crystal; symmetry; theory; remark; result
TbPdAs; Pnma; r2SCAN + spin-orbit coupling; The undoped crystal's own electrons and holes change the coefficient by 10 μV/K or more up to 10¹⁹ per cm³ at 300 K, up to 10²⁰ at 600 K and up to 10²⁰ at 900 K, and the second set's often at heavier doping and lower temperature too. Those values, of which some even have their sign reversed, hang on the overlap, and on giving electrons and holes the same relaxation time. r2SCAN can close a real gap. In the DFT code and without spin-orbit coupling, HSE06 gives these bands no gap; "undoped electrical conductivity over relaxation time along the c axis at 300 K 2.7 ×10¹⁸ per Ω m s; undoped electrical conductivity over relaxation time along the c axis at 600 K 6.6 ×10¹⁸ per Ω m s; undoped electrical conductivity over relaxation time along the c axis at 900 K 11 ×10¹⁸ per Ω m s"
BaAgAuSe2; Cmme; HSE06 + spin-orbit coupling; -; "intrinsic a-axis conductivity per unit relaxation time (σa/τ) at T = 600 K 3.3e-05 ×10¹⁸ per Ω m s; intrinsic a-axis conductivity per unit relaxation time (σa/τ) at T = 900 K 0.0036 ×10¹⁸ per Ω m s; σbb/τ at zero doping and T = 600 K 4.4e-05 ×10¹⁸ per Ω m s; σbb/τ at zero doping and T = 900 K 0.0048 ×10¹⁸ per Ω m s; undoped electrical conductivity over relaxation time along the c axis at 600 K 1.5e-05 ×10¹⁸ per Ω m s; undoped electrical conductivity over relaxation time along the c axis at 900 K 0.0017 ×10¹⁸ per Ω m s"